Calculated properties

r2SCAN meta-GGA predicts that a largely disordered MgNb electrode on ZrO$_{2}$, interfacial oxygen 7 nm⁻² (remark: a learned potential made the glass) has a metal work function after separation from the dielectric of 3.726 eV.
r2SCAN meta-GGA predicts that CaRuSi2 (space group P21/m) has a N(E$_{F}$) of 0.37 per eV per atom.
HSEsol gives CsKTl2Pb2 (space group P4mm) (remark: doubtful: the k-mesh, or the interpolation on it, may be too coarse) an electronic density of states near the Fermi level (within about 0.2 eV) of 0.192 states/eV per atom.
r2SCAN+rVV10 predicts that trigonal Mg$_{4}$Nb$_{2}$O$_{9}$(0001) on a hexagonal BaAl$_{2}$O$_{4}$(0001) substrate has a separation work of 2.69 J/m2, a shortest distance across the interface of 2.10 Å and a potential step due to the interface dipole of -0.677 eV.
r2SCAN meta-GGA predicts that La$_{3}$Ir$_{7}$Zn$_{2}$ (space group R$\bar{3}$m) has a mean Bader basin volume V$_{Bader}$ of La of 19.2 Å³, a mean Bader basin volume V$_{Bader}$ of Ir of 19.6 Å³ and a mean Bader basin volume V$_{Bader}$ of Zn of 11.9 Å³.
BEEF-vdW predicts that Mg$_{5}$Se$_{4}$Te (space group R3m) has a directionally averaged hole effective mass (harmonic mean) of 0.537 m₀.
r2SCAN meta-GGA gives Zr$_{3}$Co$_{2}$RuGa$_{3}$ (space group P$\bar{6}$2m) a L* (CIELAB colour) of 77, a CIE a* of -1, a colour coordinate b* of 1 and a chroma in the CIE L*a*b* colour space of 1.
r2SCAN+U+rVV10 gives MnS2O6F2 (space group P-3) a layer thickness z$_{max}$ − z$_{min}$ from atomic coordinates of 6.33 Å, a layer strain upon isolation from the bulk of -0.5 %, a repeat distance per layer in the bulk of 6.68 Å and a shortest interlayer contact of 2.97 Å.